Computed values

According to DFT (r2SCAN), AlBeLa3S7 in P63 has a volume of 22.5 Å³/atom.